Computed values

r2SCAN+rVV10 gives W3MoS8 (space group P-6m2) a formation enthalpy of -0.94 eV atom⁻¹.

DFT-r2SCAN gives monoclinic intermetallic Ag₅Sn (space group C2/m, #12) a formation enthalpy of 0.02 eV atom⁻¹.

DFT-HSE06 predicts that rhombohedral intermetallic Sr₂CuGa (space group R3m, #160) has an average volume per atom of 34.4 Å3/atom.

r2SCAN + SOC gives SrAl2Ge2 (space group P-3m1) (remark: The undoped crystal's own electrons and holes change the coefficient by 10 μV/K or more up to 10²⁰ per cm³ at 300 K, up to 10²⁰ at 600 K and up to 10²⁰ at 900 K, and the second set's often at heavier doping and lower temperature too. Those values, of which some even have their sign reversed, hang on the overlap, and on giving electrons and holes the same relaxation time. r2SCAN can close a real gap. HSE06 gives these bands no gap) a Seebeck coefficient S of the undoped material at 300 K of -55 μV/K, a Seebeck coefficient S of the undoped material at 600 K of -71 μV/K and a Seebeck coefficient S of the undoped material at 900 K of -78 μV/K.

DFT-PBEsol predicts that BaSrRu4P4 (space group Cmmm) has a near-Fermi-level density of states (DOS, window half-width ≈ 0.4 eV) of 0.355 states/eV per atom, a Voigt–Reuss–Hill shear modulus of 56.32 GPa, an E_Hill of 141.8 GPa, a highest Gamma-point phonon wavenumber of the calculated cell of 405.1 cm^-1, a mixing enthalpy with respect to I4/mmm BaRu₂P₂ and I4/mmm SrRu₂P₂ of 10.94 meV atom⁻¹ and a Poisson's ratio from the Hill-averaged bulk and shear moduli of 0.259.

r2SCAN+rVV10 gives triclinic AgAsRb₂S₄(010) (space group P-1, #2) (terminated by Rb over S) a surface energy of 0.25 J/m².

r2SCAN + SOC gives electrons in the conduction band of monoclinic Mg₃Ta₂O₈ (magnesium tantalum oxide) (space group C2/c, #15) (remark: The electrons are so heavy that they may hop rather than move in bands, which the calculation assumes) a maximum power factor per unit relaxation time (PF/τ) at 300 K of 6.8 ×10¹⁰ W/(m K² s), a maximum power factor per unit relaxation time (PF/τ) at 600 K of 7.4 ×10¹⁰ W/(m K² s) and a maximum power factor per unit relaxation time (PF/τ) at 900 K of 7.2 ×10¹⁰ W/(m K² s).

PET-OMAD-S (machine-learned potential) gives tetragonal intermetallic CaPd₂Ag₄ (space group I4/mmm, #139) a single-crystal elastic constant C44 of 27.92 GPa, a Poisson's ratio from the Hill-averaged bulk and shear moduli of 0.357, a longitudinal wave speed c_L in a polycrystal of 4.069 km s⁻¹, a polycrystalline shear wave velocity of 1.921 km s⁻¹ and a Debye temperature (elastic) of 245.8 K.

DFT-r2SCAN gives Ti6Ni7 (space group R-3m) a C11 of 322 GPa, a C12 of 122 GPa, a C13 of 103 GPa, a C33 of 312 GPa, a C44 of 68.3 GPa and a C14 of -6.7 GPa.

DFT-r2SCAN gives the (1-10) surface plane of triclinic Ba₂Cu₂FeF₁₂ (barium copper iron fluoride) (space group P-1, #2) (terminated by F over F) a local magnetic moment of the topmost Cu atoms of 0.77 μ_B and a local magnetic moment of the topmost Fe atoms of 3.89 μ_B.

r2SCAN+rVV10 predicts that BaSrCdBiSb (space group Cmc21) has a magnitude of C_Q(Bi) of 494 MHz, a highest NQR transition frequency for Bi of 77.7 MHz, a principal EFG component V_zz at the Sb site of -19.7 ×10²¹ V/m², an antimony electric field gradient (EFG) asymmetry parameter of 0.61, a magnitude of C_Q(Sb) of 258 MHz and a highest NQR transition frequency for Sb of 72.8 MHz.

r2SCAN+rVV10 gives KLiY2Se4 (space group Cmcm) a convex hull distance ΔE_hull of 26 meV atom⁻¹, a cohesion energy of 4.74 eV atom⁻¹ and a density ρ of 4.34 g/cm3.

r2SCAN with HSE06 band edges gives interstitial O in brannerite-type ZnV2O6 (space group C2/m) a ZPL (e⁻ capture at q = +1) of 2.44 eV, a reorganization energy for electron capture by the q = +1 defect of 1.12 eV, a mean phonon energy of the q → q − 1 electron-capture transition with q = +1 of 81 meV, a lower bound on the Huang–Rhys factor S for electron capture in charge state +1 of 13.8, a classical nonradiative multiphonon (NMP) barrier for electron capture in charge state +1 of 0.39 eV and a luminescence band maximum for radiative capture of an electron by the defect with charge +1 of 1.32 eV.

DFT-HSE06 gives monoclinic C₅H₁₀ErNO₈(10-2) (space group P2₁, #4) (terminated by H (out of HO) over H, O (out of 3 O), H₂N (out of H₄NO), half a plane of C, CH, H, H (out of CHO), O (out of HO₂), HO (out of HO₂), CO (out of CHO), half a plane of C, H₂O (out of H₄NO), 2 O (out of 3 O), Er, C, O (out of HO) and HO, from the bulk band edges) (remark: 4f levels left out) a surface electron affinity of 1.09 eV.

r2SCAN+rVV10 with HSE06 band edges predicts that a H interstitial in orthorhombic MgZnSe₂ (magnesium zinc selenide) (space group Pna2₁, #33) has a (1+/1−) defect level above the top of the valence band of 1.70 eV and a (1+/1−) defect level below the bottom of the conduction band of 1.43 eV.

DFT-r2SCAN predicts that tetragonal TiNbCu₂Ge₄ (titanium niobium copper germanide) (space group P4mm, #99) has an interband ε_2 at 0.5 eV of 26, an interband ε_2 at 0.75 eV of 32, an interband ε_2 at 1 eV of 28, an interband ε_2 at 1.25 eV of 29, an interband ε_2 at 1.5 eV of 37 and an interband ε_2 at 2 eV of 26.